Computed values

Ca$_{4}$In$_{2}$Al (space group R$\bar{3}$m, rhombohedral)
functional: r²SCAN
hyperbolic spectral bandwidth Δ(ħω): 0.00 eV
mean interband ε″ (800–2500 nm): 33

Bi$_{2}$Cu$_{2}$O$_{2}$TeSe (space group P4mm, tetragonal)
functional: r2SCAN shifted to the HSE06 gap
refractive index at 589 nm (E ⊥ c): 4.54
refractive index n in the crystallographic c direction at λ = 589 nm: 4.56

YFeCrO$_{5}$ (space group P2$_{1}$/c, monoclinic)
functional: r2SCAN+U
per-atom electron population of the occupied Y(4d) states: 1.1
occupied Y 4d band center relative to the valence band maximum: -3.58 eV
per-atom electron population of the occupied Fe(3d) states: 5.7
occupied Fe 3d band center relative to the valence band maximum: -5.89 eV
per-atom electron population of the occupied Cr(3d) states: 3.9
occupied Cr 3d band center relative to the valence band maximum: -3.40 eV

Na$_{2}$Ca$_{3}$PuO$_{6}$ (space group C2/m, monoclinic)
functional: r2SCAN+U
absolute local spin moment on Pu including SOC: 3.41 Bohr magnetons